Calculated properties

Mg$_{2}$ZnF$_{6}$ in No. 164
functional: r²SCAN
volume of the unit cell (Z = 3): 302.9 Å³

Rh2O3 in R-3c
functional: HSE06
cell volume V (hexagonal axes): 312.3 Å³
number of atoms in the cell: 30
volume per atom: 10.41 Å³

TlBaI$_{3}$ in No. 148
functional: HSEsol
unit-cell volume (hexagonal axes, 30 atoms): 1498 Å³
volume per atom: 49.95 Å³

L12 Cu$_{3}$Au in No. 221
functional: PBE
unit cell volume (Z = 1): 54.00 Å³

NiCO$_{3}$·5H$_{2}$O in No. 2
functional: r2SCAN+rVV10
volume of the conventional unit cell (Z = 2): 301.6 Å³
volume per atom: 7.540 Å³

BaCdIn$_{3}$ in No. 119
functional: r²SCAN
cell volume V: 294.3 Å³
number of formula units Z: 2

C15H11N3O3 in Cc
functional: r2SCAN+rVV10
cell volume: 1233 Å³
number of formula units Z: 4

Au$_{2}$GeSe$_{3}$ in No. 36
functional: PBEsol
volume of the conventional unit cell: 607.7 Å³
number of atoms in the cell: 24
volume per atom: 25.32 Å³

Sc$_{2}$GeSe in No. 166
functional: SevenNet-l3i5 (machine-learned potential)
volume of the unit cell (hexagonal axes, 12 atoms): 253.8 Å³

InBN$_{2}$ in No. 160
functional: PBEsol
volume of the unit cell (hexagonal axes): 125.0 Å³
number of atoms in the cell: 12

Hg3MoO6 in Ia-3
functional: r2SCAN+U
unit-cell volume: 2501 Å³
number of formula units Z: 16

Cs2SnBr6 in Fm-3m
functional: PET-OMat-S (machine-learned potential)
conventional cell volume (36 atoms): 1434 Å³
volume per atom: 39.84 Å³

SnSb$_{2}$O$_{6}$ in No. 15
functional: LDA
unit cell volume (36 atoms): 449.3 Å³

Cd4MgSe2Te3 in Imm2
functional: HSE06
unit-cell volume: 647.3 Å³
number of formula units Z: 2

ZrSnO$_{4}$ in No. 141
functional: PBEsol
unit cell volume: 314.6 Å³
number of atoms in the cell: 24

chalcopyrite CaGeN$_{2}$
functional: rev-vdW-DF2
unit-cell volume: 211.0 Å³
number of formula units Z: 4
volume per atom: 13.19 Å³